Crystal & Space group & Theory & Remark & Total spin moment [μB per formula unit] \\
\hline
AlCo4Ni3 & P4/mmm, No. 123 & LDA (VWN) & another spin order may be lower & 7.41 \\